DFT results

According to DFT-r2SCAN, rhombohedral Bi2S3O12 [R-3] has an enthalpy of formation of -1.44 eV per atom. When Bi2S3O12 (phase not stated) is measured, the formation enthalpy is -2544.3 kJ/mol (298 K).
According to r2SCAN+rVV10, 1T-NiTe2 (remark: metallic, and in good metals electrons carry most of the heat) has a charge-carrier thermal conductivity LσT at 300 K calculated with r²SCAN of 28 W/(m K), a bulk-to-shear modulus ratio of 2.04, a longitudinal sound velocity of 3.44 km/s, a transverse elastic wave velocity vt of 1.87 km/s, an average sound speed v_avg of 2.09 km/s, a ΘD of 220 K and a minimum lattice thermal conductivity of 0.50 W/(m K).
According to DFT-r2SCAN, rhombohedral In4ScY2La [R-3m] has a La 5d PDOS per atom integrated over occupied states of 2.4, a DOS-weighted average of E − EF over occupied La 5d states of -1.99 eV, a La 4f PDOS per atom integrated over occupied states of 0.1, a DOS-weighted average of E − EF over occupied La 4f states of -1.14 eV, an Y 4d PDOS per atom integrated over occupied states of 2.1 and a DOS-weighted average of E − EF over occupied Y 4d states of -1.96 eV.
According to DFT-r2SCAN, tetragonal ZnNbZr2 [P4/mmm] has a Zr 4d PDOS per atom integrated over occupied states of 3.3, a DOS-weighted average of E − EF over occupied Zr 4d states of -1.41 eV, a Nb 4d PDOS per atom integrated over occupied states of 4.4, a DOS-weighted average of E − EF over occupied Nb 4d states of -1.26 eV, a Zn 3d PDOS per atom integrated over occupied states of 9.9 and a DOS-weighted average of E − EF over occupied Zn 3d states of -7.15 eV.
At the r2SCAN+rVV10 level, the (010) surface of Rb2ZrTe3 [P21/c] shows a surface energy σ of 0.28 J m⁻².
At the r2SCAN+rVV10 level, monoclinic Ru2P2Se [P2_1] shows a crystallographic density Dx of 7.48 g/cm³ and a total density of states (TDOS) at EF of 0.22 per eV per atom.
At the DFT-r2SCAN level, monoclinic Ga3Rh2Sr2 [C2/m] shows a C46 of 3.7 GPa.
At the DFT-r2SCAN level, orthorhombic Pt4HfYSi2 [Amm2] shows an intensity reflection coefficient at 450 nm of 50 %, an intensity reflection coefficient at 550 nm of 50 %, an intensity reflection coefficient at 633 nm of 47 % and an intensity reflection coefficient at 650 nm of 47 %.
According to DFT-HSE06, tetragonal MnFeCaP2 [I-4m2] has a computed energy gap of 0.00 eV.
At the DFT-PBEsol level, tetragonal Cd3BeS4 [I-42m] (lattice fixed to that of BeCd3Se4) shows a computed direct gap Eg,dir of 1.248 eV.
At the DFT-r2SCAN level, monoclinic CrCuSrSe3 [P2_1/m] shows a valence-band separation Ev1 − Ev2 within the VBM spin channel of 0.01 eV.
At the PBEsol+DMFT level, orthorhombic Co4Hf3Si4 [Immm] shows a maximum PM-phase persistent d-shell moment of 0.140 μB and a max. d-shell μ_inst of 1.391 μB.
At the DFT-r2SCAN level, trigonal Nb10Ge6C [P-31m] shows an imaginary part of the interband dielectric function at 0.5 eV of 76, an imaginary part of the interband dielectric function at 0.75 eV of 53, an imaginary part of the interband dielectric function at 1 eV of 41, an imaginary part of the interband dielectric function at 1.25 eV of 31, an imaginary part of the interband dielectric function at 1.5 eV of 27 and an imaginary part of the interband dielectric function at 2 eV of 23.
According to DFT-HSE06, a N_{P}-V_{P} pair in zincblende GaP (remark: N_P–v_P(-3) can rearrange into a lower defect; N_P–v_P can rearrange into a lower defect; v_P(-3) can rearrange into a lower defect; v_P can rearrange into a lower defect; a lower state of v_P(-3) may be missing) has an Eb (Fermi level at the conduction band minimum, isolated defects minus complex) of 0.39 eV.
At the DFT-HSE06 level, monoclinic Fe4La2SrBa5O15 [Cc] shows a magnitude of the largest Fe magnetic moment within atomic spheres of 3.91 μB and a magnitude of the largest O magnetic moment within atomic spheres of 0.20 μB.
At the DFT-r2SCAN level, orthorhombic Zn6IrRh5 [Cmmm] shows a ρλ along the worst axis of 8.36 ×10⁻¹⁶ Ω m².
At the DFT-HSE06 level, TiPdAl [P63/mmc] shows a computed energy gap of 0.00 eV.
At the r2SCAN+rVV10 level, monoclinic C8H20NiO4P2S4 [P2_1/c] shows a VB1–VB2 splitting of 0.00 eV.
At the DFT-r2SCAN level, Y2RhIrGe2 [Pmc21] shows a real relative permittivity (n² − k²) at 633 nm of 6.7 and an ε2 at 633 nm of 12.
According to r2SCAN+rVV10, a Ru(0001) coating on MgWO4(010) has an interlayer distance at the interface of 2.04 Å.
At the r2SCAN with spin–orbit coupling level, electron transport in monoclinic In2Te2Se [Cc] shows a Seebeck coefficient S at T = 300 K and doping concentration 1e+18 cm⁻³ of -258 μV/K, a Seebeck coefficient S at T = 300 K and doping concentration 1e+19 cm⁻³ of -100 μV/K, a Seebeck coefficient S at T = 300 K and doping concentration 1e+20 cm⁻³ of -71 μV/K and a Seebeck coefficient S at T = 300 K and doping concentration 1e+21 cm⁻³ of -44 μV/K.
At the DFT-r2SCAN level, monoclinic RhTl2F8 [C2/m] shows a Tl 6s partial density of states at the Fermi level per eV per Tl atom of 0.53, a Tl 6p partial density of states at the Fermi level per eV per Tl atom of 0.035, a Rh 4d partial density of states at the Fermi level per eV per Rh atom of 0.38 and a F 2p partial density of states at the Fermi level per eV per F atom of 0.090.
According to DFT-HSE06, tetragonal RhTa [P4/nmm] has a computed energy gap of 0.00 eV. As measured, RhTa (phase not stated) has a band gap of 0 eV (a metal, no gap).
At the DFT-r2SCAN level, tetragonal AuMo4Ta5 [P4/mmm] shows a real relative permittivity (n² − k²) at 633 nm of -2.7 and an ε2 at 633 nm of 24.
According to DFT-r2SCAN, tetragonal Ge3Si2 [I4_1/amd] has a frequency of the lowest Γ-point optical mode (negative values denote imaginary frequencies) of 70.76 cm-1.
At the DFT-r2SCAN level, trigonal Al2K2Sb2O7 [P-3m1] shows a C11 of 150 GPa, a C12 of 58.9 GPa, a C13 of 14.8 GPa, a C33 of 59.2 GPa, a C44 of 12.6 GPa and a C14 of -1.7 GPa.
According to DFT-r2SCAN, cubic PtIrScMg [F-43m] has an enthalpy of formation of -0.96 eV per atom.
According to r2SCAN+rVV10, orthorhombic RhGaSe3 [Pnma] (300 K) has a wavenumber below which modes carry 50% of the heat in a polycrystal with 100 nm grains of 63 cm-1 and a wavenumber below which modes carry 90% of the heat in a polycrystal with 100 nm grains of 107 cm-1.
At the DFT-HSE06 level, the Bi_{i} defect in hexagonal Bi2Si3O9 [P6_3/m] (remark: further charges may be stable) shows a (+3/+2) charge transition level above the VBM of 2.58 eV, a (+3/+2) charge transition level below the CBM of 2.51 eV, a (+2/+1) charge transition level above the VBM of 3.11 eV, a (+2/+1) charge transition level below the CBM of 1.98 eV, a (+1/-1) charge transition level above the VBM of 3.69 eV and a (+1/-1) charge transition level below the CBM of 1.40 eV.
At the DFT-PBEsol level, monoclinic NaK2RbBr4 [P2/m] (+3% (001) biaxial strain, out-of-plane dimension fixed) shows a frequency of the lowest Γ-point optical mode (negative values denote imaginary frequencies) of 34.97 cm-1, an orientationally averaged electronic relative permittivity εr,∞ of 2.610 and a polarization-averaged long-wavelength refractive index of 1.615.
According to DFT-r2SCAN, monoclinic WNa5O6 [C2/m] has a Vzz(W) of 3.08 ×10²¹ V/m² and a quadrupole asymmetry parameter for tungsten of 0.38.
At the r2SCAN+U and PBEsol+U level, colquiriite-type NiCaLiF6 shows a highest longitudinal-optic (LO) polar mode frequency of 587 cm-1.